Computed values

1. AlFeRu2 (R-3m): r²SCAN total spin moment 0.00 μB/formula unit
2. CoAg (Fdd2): SCAN (remark: another spin order may be lower) total spin moment 1.92 μB/formula unit
3. Mg2Te3Zn (Cc): r2SCANh total spin moment 0.00 μB/formula unit
4. terbium metaborate (P1): r²SCAN (remark: 4f moments left out) total spin moment 0.00 μB/formula unit
5. MoO5Zr (C2/c): r²SCAN total spin moment 0.00 μB/formula unit
6. palladium(II) fluoride (P3_121): r²SCAN total spin moment 0.00 μB/formula unit
7. NiPd6Sb (Fm-3m): r²SCAN total spin moment 0.00 μB/formula unit
8. Fe7Mn2O17Sr4 (P1): PBE+U (remark: another spin order may be lower) total spin moment 15.99 μB/formula unit